Fe2S3N (C2/m), C2/m chemical order, 50% hetero-pairs by hybrid DFT (HSE06) (remark: doubtful: it includes the strain energy of another functional's geometry) => ΔE relative to the Pm configuration 70.70 meV atom⁻¹